When the Liᵢ defect in tetragonal chalcocite (Cu₂S) is calculated with r2SCAN with HSE06 band edges, the donor level (0/+) above Ev is 1.72 eV and the donor ionization energy (0/+) is 0.02 eV.
We ran r2SCAN on Y₂SnSi₂ (space group #127) and found that its CIE 1976 lightness is 79, its CIELAB a* is 2, its CIELAB yellow-blue coordinate b* is 5 and its chroma (C*ab) is 5.